DFT results

formula, symmetry, system, theory, remark, maximum power factor divided by relaxation time at 300 K [×10¹⁰ W/(m K² s)], maximum power factor divided by relaxation time at 600 K [×10¹⁰ W/(m K² s)], maximum power factor divided by relaxation time at 900 K [×10¹⁰ W/(m K² s)]
SnSe5, C2/m, holes, r²SCAN with spin–orbit coupling, "The undoped crystal's own electrons and holes change the coefficient by 10 μV/K or more up to 10¹⁸ per cm³ at 600 K and up to 10¹⁹ at 900 K, and the second set's often at heavier doping and lower temperature too. Those values, of which some even have their sign reversed, hang on the gap, and on giving electrons and holes the same relaxation time. r2SCAN usually makes a gap too narrow. HSE06 gives these bands a gap of 0.76 eV", 16, 37, 63
CuZn3InS5, P1, electrons, r²SCAN with spin–orbit coupling, -, 1.7, 4.6, 7.9
PtZn2O4, P4322, n-type carriers, r²SCAN with spin–orbit coupling, -, 11, 23, 31
Sr8P5F, I-4, n-type carriers, r²SCAN with spin–orbit coupling, -, 2.8, 7.9, 13
MoWO6, Amm2, n-type carriers, HSE06 with spin–orbit coupling, -, 22, 49, 75
SnTiGeO6, P-31c, n-type carriers, HSE06 with spin–orbit coupling, -, 7.4, 20, 32
δ-diyttrium trisulfide, P21/m, n-type carriers, HSE06 with spin–orbit coupling, -, 3.3, 8.0, 13
K2UGeO6, P42/m, electrons, r²SCAN with spin–orbit coupling, "The electrons are so heavy that they may hop rather than move in bands, which the calculation assumes", 0.14, 0.077, 0.079